{"compound": "C38-type manganese aluminum germanide (MnAlGe)", "method": "a learned potential, quasi-harmonic to first order, at constant pressure, without any electrons' part, on a structure that the potential relaxed and DFT didn't", "constant-pressure heat capacity at 300 K from a machine-learning potential [J/(mol K)]": 69.0}
{"compound": "Tl3Ce3VSe8", "space_group": "R-3m", "method": "r²SCAN+rVV10", "ΔE_hull [meV atom⁻¹]": 74, "cohesion energy [eV atom⁻¹]": 4.48, "total density of states (TDOS) at EF [per eV per atom]": 0.94, "unrenormalized Sommerfeld coefficient γ0 [mJ/(mol K²)]": 33.1, "crystal density [g/cm³]": 6.21, "heat of formation with spin-orbit effects included [eV atom⁻¹]": -1.337}
{"compound": "Ba₈Pd₂Ag", "space_group": "C2/m", "method": "r²SCAN", "ΔE_hull [meV atom⁻¹]": 59, "cohesion energy [eV atom⁻¹]": 2.74, "total density of states (TDOS) at EF [per eV per atom]": 0.66, "unrenormalized Sommerfeld coefficient γ0 [mJ/(mol K²)]": 17.3, "crystal density [g/cm³]": 4.18}
{"compound": "Ag2NiSiTe4", "space_group": "I-42m", "method": "PBEsol+DMFT", "Sommerfeld constant [mJ/(mol K²)]": 21.904}
{"compound": "CaZnOS (calcium zinc oxysulfide)", "space_group": "Cmc2₁", "method": "r²SCAN", "vibrational contribution to the entropy at 50 K [J/(mol K)]": 7.2, "vibrational contribution to the entropy at 100 K [J/(mol K)]": 27.6, "vibrational contribution to the entropy at 200 K [J/(mol K)]": 69.6, "vibrational contribution to the entropy at 298 K [J/(mol K)]": 102.0, "vibrational contribution to the entropy at 600 K [J/(mol K)]": 166.4, "vibrational contribution to the entropy at 1000 K [J/(mol K)]": 216.0}
{"compound": "Mo6FeRh3N2", "space_group": "P21", "method": "r²SCAN", "ΔE_hull [meV atom⁻¹]": 12, "cohesion energy [eV atom⁻¹]": 5.64, "total density of states (TDOS) at EF [per eV per atom]": 0.75, "unrenormalized Sommerfeld coefficient γ0 [mJ/(mol K²)]": 21.2, "crystal density [g/cm³]": 10.35}
{"compound": "Zr₂VAuN", "space_group": "P4/mmm", "method": "PBEsol+DMFT", "Sommerfeld constant [mJ/(mol K²)]": 12.795}
{"compound": "SrNiN", "space_group": "P4₂/mmc", "method": "r²SCAN, harmonic, at constant volume", "harmonic heat capacity CV at 298 K (r2SCAN) [J/(mol K)]": 61.8}
{"compound": "CaMnCuGe₂", "space_group": "I4̄m2", "method": "r²SCAN", "ΔE_hull [meV atom⁻¹]": 13, "cohesion energy [eV atom⁻¹]": 3.85, "total density of states (TDOS) at EF [per eV per atom]": 0.21, "unrenormalized Sommerfeld coefficient γ0 [mJ/(mol K²)]": 2.45, "crystal density [g/cm³]": 5.54}
{"compound": "NiTa4S8", "space_group": "P-3m1", "method": "r²SCAN+rVV10", "ΔE_hull [meV atom⁻¹]": 65, "cohesion energy [eV atom⁻¹]": 5.96, "total density of states (TDOS) at EF [per eV per atom]": 0.17, "unrenormalized Sommerfeld coefficient γ0 [mJ/(mol K²)]": 5.2, "crystal density [g/cm³]": 7.42, "heat of formation with spin-orbit effects included [eV atom⁻¹]": -1.122}
{"compound": "YMg₇Ni₅", "space_group": "Imm2", "method": "r²SCAN", "ΔE_hull [meV atom⁻¹]": 78, "cohesion energy [eV atom⁻¹]": 3.13, "total density of states (TDOS) at EF [per eV per atom]": 0.49, "unrenormalized Sommerfeld coefficient γ0 [mJ/(mol K²)]": 15.1, "crystal density [g/cm³]": 4.29}
{"compound": "C2H4LiNaO5", "space_group": "P-1", "method": "r²SCAN+rVV10", "vibrational contribution to the entropy at 50 K [J/(mol K)]": 22, "vibrational contribution to the entropy at 100 K [J/(mol K)]": 68, "vibrational contribution to the entropy at 200 K [J/(mol K)]": 152, "vibrational contribution to the entropy at 298 K [J/(mol K)]": 216, "vibrational contribution to the entropy at 600 K [J/(mol K)]": 359, "vibrational contribution to the entropy at 1000 K [J/(mol K)]": 489}